| Formula | Symmetry | Theory | Result |
|---|---|---|---|
| CsKH4SO5 | Cm | DFT (PBE) | unit cell volume 383.8 Å³; number of atoms in the cell 24; volume per atom 15.99 Å³ |
| InGaP2 | P3m1 | PET-OMat-S (machine-learned potential) | conventional cell volume 94.57 Å³; number of atoms in the cell 4 |
| Na2USe3 | No. 12 | r²SCAN+U | unit cell volume 635.3 Å³; number of formula units Z 4 |
| AgHg2GaS4 | No. 31 | SCAN | cell volume 375.9 Å³; number of atoms in the cell 16 |